Q: What does r2SCAN meta-GGA give for CsBiF6 (R-3)?
A: The static dielectric constant ε0 is 5.1.

Q: What does r2SCAN meta-GGA give for sodium bifluoride (NaHF2) (#140)?
A: The static dielectric constant ε0 is 7.3.

Task: estimate the DFT (PBEsol) result for corundum-type indium oxide (remark: doubtful).
Answer: static dielectric constant ε0 12.8

Q: What does DFT (PBEsol) give for ordered Sr0.25Ca0.75Te (#221)?
A: The static dielectric constant ε0 is 12.9.

Q: What does HSE06 hybrid DFT give for LiSr3TaO6 (R-3c)?
A: The static dielectric constant ε0 is 23.0.

Q: What does DFT (PBE) give for NaH (Fm-3m)?
A: The static dielectric constant ε0 is 10.0.

Task: estimate the r²SCAN+rVV10 result for SrPbI4 (#26).
Answer: static dielectric constant ε0 14.9

Task: estimate the r²SCAN+D4 result for ThNBr (P4/nmm).
Answer: static dielectric constant ε0 20.2

Q: What does DFT (PBEsol) give for cubic lithium antimonide (remark: doubtful)?
A: The static dielectric constant ε0 is 20.8.

Task: estimate the DFT (PBEsol) result for Na2Te (Fm-3m).
Answer: static dielectric constant ε0 7.7

Q: What does r2SCAN meta-GGA give for barium hexafluorogermanate (BaGeF6) (#166)?
A: The static dielectric constant ε0 is 7.7.

Task: estimate the DFT-LDA result for LiBS2 (P3m1) (-2% uniaxial strain along [0001]).
Answer: static dielectric constant ε0 11.7